First-principles data

According to RPBE, the (001) surface of La2Sb [I4/mmm] has an adsorption energy of whole NH3 in RPBE of -0.49 eV.